Calculated properties

Within r2SCAN, N2 O3 Ti4 (P3) is found to have a cell volume V of 270.8 Å³ and a number of atoms in the cell of 27.
Within r2SCAN+rVV10, P2 Se6 Zn2 (P-31m) is found to have a unit cell volume of 228.6 Å³ and a number of atoms in the cell of 10.
Cl5 I1 Li4 Tl2 (I-42m) was studied in r2SCAN, where its unit cell volume equals 601.1 Å³, its number of atoms in the cell equals 24 and its volume per atom equals 25.05 Å³.
Within r2SCAN, Ag1 Pd2 Sc2 (P4/mbm) is found to have a cell volume V of 184.1 Å³, a number of formula units Z of 2 and a volume per atom of 18.41 Å³.
F6 Ir1 Na2 (P-31m) was studied in MACE-MPA-0 (machine-learned potential), where its conventional cell volume equals 128.2 Å³ and its number of formula units Z equals 1.
Ga1 S1 (R3m) was studied in LDA, where its unit cell volume (hexagonal axes, 12 atoms) equals 247.8 Å³ and its volume per atom equals 20.65 Å³.
ordered PbGe0.5Sn0.5 (Pmm2) was studied in r2SCAN, where its conventional cell volume (8 atoms) equals 282.1 Å³ and its volume per atom equals 35.26 Å³.
Be1 N2 Zr1 (Cmcm) was studied in r2SCAN, where its cell volume V equals 148.5 Å³ and its number of atoms in the cell equals 16.
La3 Rh1 S2 (I4/mmm) was studied in TM, where its unit cell volume (Z = 2) equals 305.7 Å³ and its volume per atom equals 25.48 Å³.
Within r2SCAN+rVV10, As4 Hg1 Zn1 (Pc) is found to have a volume of the conventional unit cell of 298.1 Å³ and a number of formula units Z of 2.
Within r2SCAN, Cs1 Pt2 Zn2 (I4/mmm) is found to have a cell volume V (Z = 2) of 214.9 Å³ and a volume per atom of 21.49 Å³.
Within LDA, Ge1 Ru4 Si2 Ti1 (Pmmm) is found to have a unit cell volume of 102.4 Å³, a number of atoms in the cell of 8 and a volume per atom of 12.80 Å³.